First-principles data

cubic CdTe(110)/orthorhombic YF3(111) stack by r²SCAN+rVV10 with HSE06 band edges -> E_v(CdTe) - E_v(YF3) 4.95 eV, E_c(CdTe) - E_c(YF3) -4.08 eV
AgTe4Se7 (space group No. 8) by r²SCAN+rVV10 -> mean atoms-in-molecules (AIM) basin volume for Ag 19.2 Å3, mean atoms-in-molecules (AIM) basin volume for Te 26.3 Å3, mean atoms-in-molecules (AIM) basin volume for Se 29.0 Å3